First-principles data

YRhSi3 in I4mm / DFT-r2SCAN / unit-cell volume 168.5 Å³ / number of atoms in the cell 10 / volume per atom 16.85 Å³
Al2As5Ga2In in R3m / DFT-PBEsol / unit-cell volume (hexagonal axes) 719.2 Å³ / number of atoms in the cell 30 / volume per atom 23.97 Å³
CuNaS in P4/nmm / DFT-r2SCAN / unit-cell volume 99.36 Å³ / number of formula units Z 2
GaNiZn in Pnma / DFT-r2SCAN / unit-cell volume (Z = 4) 154.4 Å³
DyNaSe2 in R-3m / r2SCAN+rVV10 / unit-cell volume (hexagonal axes, Z = 3) 300.1 Å³
WSiGeO6 in P2 / MACE-MPA-0 (machine-learned potential) (remark: doubtful: it relaxed to a cell whose proportions differ from the given one's by over 8%) / unit-cell volume (9 atoms) 157.3 Å³
Ta3W2 in I4/mmm / BLYP / unit-cell volume 179.0 Å³ / number of formula units Z 2
Rb2CO3 in P21/c / MACE-MPA-0 (a learned potential that was trained on PBE), at its own relaxed structure and not DFT's / unit-cell volume (Z = 4) 462.5 Å³